Calculated properties

r2SCAN run on CaCoGe3 (space group Cmmm) finished: energy above hull (E_hull) = 35 meV per atom, cohesion energy = 4.03 eV atom⁻¹, electronic density of states at the Fermi level N(EF) = 0.48 per eV per atom, bare Sommerfeld coefficient = 5.70 mJ/(mol K²), mass density = 5.71 g/cm3